r²SCAN+U predicts that calcite-type chromium borate has a net spin moment of 0.60 Bohr magnetons per atom.